Calculated properties

non-crystalline O-Zr (33.3 at.% Zr, balance O), Zr-site W (WZr), site-averaged / HSE06 (remark: this method failed its lab check; a learned potential made the glass) / effective correlation energy U (charge +1) 0.64 eV / effective correlation energy U (charge 0) 0.60 eV